{"compound": "AuAlSi2", "space_group": "Imm2", "method": "r2SCAN", "conventional cell volume (16 atoms) [Å³]": 318.7, "volume per atom [Å³]": 19.92}
{"compound": "SrPd₂Sn₂", "space_group": "P2₁/m, monoclinic", "method": "r2SCAN", "conventional cell volume (10 atoms) [Å³]": 233.0, "volume per atom [Å³]": 23.30}
{"compound": "PtHfIrO6", "space_group": "Pmn21", "method": "r2SCAN", "conventional cell volume [Å³]": 406.4, "number of atoms in the cell": 36, "volume per atom [Å³]": 11.29}
{"compound": "TiZrPtSe₆", "space_group": "P312, trigonal", "method": "LDA", "conventional cell volume (9 atoms) [Å³]": 195.8, "volume per atom [Å³]": 21.76}